{"compound": "L12 Pb3La", "method": "LDA", "unit-cell volume (4 atoms) [Å³]": 112.4}
{"compound": "Au2RbAs", "space_group": "Cmcm", "method": "r²SCAN", "unit cell volume [Å³]": 495.3, "number of atoms in the cell": 16}
{"compound": "Zn2OSe", "space_group": "I-42d", "method": "HSE", "volume of the unit cell [Å³]": 266.2, "number of atoms in the cell": 16}
{"compound": "Mg5CdTe2SSe3", "space_group": "Pmm2", "method": "r²SCAN", "cell volume V (Z = 1) [Å³]": 268.9, "volume per atom [Å³]": 22.41}
{"compound": "Pu2LiRb3O9", "space_group": "P-3m1", "method": "r2SCAN+U", "cell volume V [Å³]": 231.4, "number of formula units Z": 1}
{"compound": "InAgFr2F6", "space_group": "Fm-3m", "method": "HSEsol", "unit cell volume (Z = 4) [Å³]": 745.2, "volume per atom [Å³]": 18.63}
{"compound": "CaSnO3", "space_group": "Imma", "method": "MACE-MPA-0+D3(BJ) (machine-learned potential)", "unit-cell volume (Z = 4) [Å³]": 254.4}
{"compound": "GaNiNb6", "space_group": "Pm-3", "method": "SevenNet-0 (machine-learned potential)", "unit-cell volume [Å³]": 136.4, "number of formula units Z": 1}
{"compound": "C13Bi24", "space_group": "P-3", "method": "r2SCAN+rVV10", "unit cell volume (Z = 2) [Å³]": 2019, "volume per atom [Å³]": 27.28}
{"compound": "In2GeSe5", "space_group": "R-3m", "method": "r2SCAN+rVV10", "cell volume (hexagonal axes) [Å³]": 575.8, "number of atoms in the cell": 24, "volume per atom [Å³]": 23.99}
{"compound": "NbIn24As7O56", "space_group": "C2", "method": "r²SCAN", "volume of the unit cell (Z = 2) [Å³]": 2029}
{"compound": "Si3C5", "space_group": "P-43m", "method": "GGA-PBEsol", "unit-cell volume [Å³]": 72.95, "number of formula units Z": 1}
{"compound": "NbTaMo2C4", "space_group": "Pmmm", "method": "HSE", "unit cell volume [Å³]": 84.53, "number of formula units Z": 1, "volume per atom [Å³]": 10.57}
{"compound": "Cr3NiNa4Se8", "space_group": "R-3m", "method": "r²SCAN", "volume of the unit cell (hexagonal axes) [Å³]": 981.1, "number of atoms in the cell": 48, "volume per atom [Å³]": 20.44}
{"compound": "Mo2MnCl12", "space_group": "R-3", "method": "r2SCAN+U+rVV10", "volume of the conventional unit cell (hexagonal axes) [Å³]": 1062, "number of formula units Z": 3}
{"compound": "Cd2TeS", "space_group": "P4/mmm", "method": "rev-vdW-DF2", "unit cell volume [Å³]": 99.59, "number of formula units Z": 1}
{"compound": "Pb3HgSe2Te2", "space_group": "Cmmm", "method": "GFN1-xTB (tight binding)", "unit cell volume (16 atoms) [Å³]": 439.5}
{"compound": "Al2In2PAs3", "space_group": "Cm", "method": "PET-OMAD-S (machine-learned potential)", "unit cell volume [Å³]": 394.8, "number of formula units Z": 2}
{"compound": "Ca2P", "space_group": "R-3m", "method": "vdW-DF-cx", "volume of the unit cell (hexagonal axes, 9 atoms) [Å³]": 295.6}
{"compound": "LiMoCl6", "space_group": "R-3", "method": "GGA-PBEsol", "volume of the unit cell (hexagonal axes, 24 atoms) [Å³]": 530.2}
{"compound": "LiMgGa4", "space_group": "P-6m2", "method": "r²SCAN", "volume of the unit cell [Å³]": 106.5, "number of formula units Z": 1}
{"compound": "AgRuWTi", "space_group": "P4mm", "method": "PET-OMat-S (machine-learned potential)", "volume of the unit cell [Å³]": 65.18, "number of formula units Z": 1}
{"compound": "wurtzite InAs", "method": "r2SCAN0", "volume of the unit cell (Z = 2) [Å³]": 111.1}
{"compound": "Sc4Sb3Se", "space_group": "Cmmm", "method": "MACE-MPA-0 (machine-learned potential)", "unit cell volume [Å³]": 390.3, "number of atoms in the cell": 16}
{"compound": "RuSc6P2", "space_group": "P-62m", "method": "optB88-vdW", "unit cell volume (9 atoms) [Å³]": 172.6}
{"compound": "Cu5AgP", "space_group": "P4/mmm", "method": "r²SCAN", "unit cell volume [Å³]": 92.56, "number of atoms in the cell": 7, "volume per atom [Å³]": 13.22}
{"compound": "MoFeMn2O6", "space_group": "P1", "method": "r2SCAN+U", "unit cell volume (Z = 1) [Å³]": 111.6}
{"compound": "Pd4Tc26Ti28Ba", "space_group": "P4/mmm", "method": "r²SCAN", "cell volume (59 atoms) [Å³]": 921.0, "volume per atom [Å³]": 15.61}
{"compound": "ordered LaP0.8As0.2", "space_group": "Immm", "method": "SevenNet-l3i5 (machine-learned potential)", "volume of the unit cell [Å³]": 560.4, "number of atoms in the cell": 20}
{"compound": "LiSrSCl", "space_group": "P4/mmm", "method": "r²SCAN", "unit-cell volume [Å³]": 97.88, "number of formula units Z": 1}
{"compound": "NaRaSb", "space_group": "P-62m", "method": "r2SCAN+rVV10", "cell volume V (9 atoms) [Å³]": 334.3, "volume per atom [Å³]": 37.15}
{"compound": "ZnHgSe2", "space_group": "P3m1", "method": "GGA-PBEsol", "volume of the conventional unit cell [Å³]": 102.3, "number of formula units Z": 1, "volume per atom [Å³]": 25.58}